Calculated properties

r2SCAN meta-GGA predicts that Ti2Rh2Sn (No. 127) has a reflectivity at 450 nm of 55 %, a reflectivity at 550 nm of 57 %, a reflectivity at 633 nm of 59 % and a reflectivity at 650 nm of 59 %. r2SCAN with HSE06 band edges gives a vacant oxygen site (Vac_O) in Zn2SnO4 (No. 91) (Wyckoff position 8d at (0.01, 0.26, 0.76), chemical potential limit that minimizes the defect formation energy) (remark: further charges may be stable) a formation energy for EF in the middle of the band gap of 0.09 eV. GW (G0W0 from PBE) gives Ag6AsPO8 (No. 146) a calculated VBM–CBM gap of 1.44 eV. r2SCAN meta-GGA gives TaRe2Si (No. 225) a modulus of elasticity in shear of 118 GPa and a modulus of elasticity in tension of 314 GPa.